compound & space group & method & calculated E$_{g}$ (incl. any SOC shift) − STH level depth [eV] \\
\hline
Li2Ba3(O2)4 & P-1 & derived from HSE06, and from the study of self-trapping (r²SCAN, with the carrier's self-interaction removed), with any spin-orbit correction & 1.39 \\
barium zinc oxide & P3$_{1}$21 & derived from HSE06, and from the study of self-trapping (r²SCAN, with the carrier's self-interaction removed), with any spin-orbit correction & 3.12 \\
Sr4Ce4O11(O2) & P1 & derived from HSE06, and from the study of self-trapping (r²SCAN, with the carrier's self-interaction removed), with any spin-orbit correction & 1.87 \\
Cd$_{2}$Zn$_{4}$(NH$_{2}$)$_{3}$F$_{9}$ & Pmn2$_{1}$ & derived from HSE06, and from the study of self-trapping (r²SCAN, with the carrier's self-interaction removed), with any spin-orbit correction & 2.11 \\
potassium sodium sulfide KNaS$_{4}$ & I$\bar{4}$2d & derived from HSE06, and from the study of self-trapping (r²SCAN+rVV10, with the carrier's self-interaction removed), with any spin-orbit correction & 1.91 \\